Simulation summary

(01-12) YMoF<sub>6</sub> surface (R-3) by r2SCAN → E<sub>vac</sub> − E<sub>VBM</sub> 5.60 eV